First-principles data

optB88-vdW gives AgCuFe2O4 (P-6m2) a density of states within about 0.2 eV of the Fermi level of 0.824 states/eV per atom, a spin polarisation near the Fermi level of -95.39 % and a largest spin moment on one atom of 0.986 μB.
GGA-PBEsol predicts that Rh2CuTi3 (Cmmm) has a density of states within about 0.2 eV of the Fermi level of 0.889 states/eV per atom, a shear modulus (Hill average) of 41.88 GPa, a Young's modulus (Hill average) of 116.9 GPa, a Poisson's ratio (Hill average) of 0.396, a longitudinal speed of sound in a polycrystal of 5.519 km/s and a transverse speed of sound in a polycrystal of 2.289 km/s.